According to DFT (r2SCAN), V2PtB2 (Cmmm) has a total magnetic moment of 0.00 μB per formula unit.

At the DFT (r2SCAN) level, LiAs (P21/c, monoclinic) shows a total magnetic moment of 0.00 μB per formula unit.

According to DFT (r2SCAN), Sr3Fe3N5 (P-1, triclinic) has a net magnetic moment of 0.00 μB per formula unit.

At the DFT (r2SCAN) level, TiMnPt (P21/m, monoclinic) shows a magnetic moment per formula unit of 0.00 μB.

At the DFT (r2SCAN) level, LaIrSi3 (I4mm, tetragonal) shows a net moment of 0.00 μB/formula unit.

According to DFT-PBEsol, CsV14S4 (P4/mmm, tetragonal) has a total magnetic moment of 0.00 μB/formula unit.

At the DFT (r2SCAN) level, NbMoCo6 (P-6m2, hexagonal) (remark: doubtful) shows a net moment of 3.34 μB/formula unit.

According to DFT-PBEsol, FePt2Ni9 (P4/mmm, tetragonal) has a total magnetic moment of 9.06 μB/formula unit.

At the DFT (r2SCAN) level, ErInO3 (P63cm, hexagonal) (remark: 4f moments left out) shows a net moment per formula unit of 0.00 μB.

According to DFT (r2SCAN), Cs2PdI5Br (Fmm2, orthorhombic) has a net magnetic moment of 0.00 μB/formula unit.

At the r²SCAN+rVV10 level, EuZnCl4 (I41/a, tetragonal) (remark: the magnetic order is undecided) shows a total magnetic moment per formula unit of 7.00 μB.

At the WC level, Ru2CoNi (Pmmm, orthorhombic) (remark: another spin order may be lower) shows a total moment μ_tot of 1.30 μB per formula unit.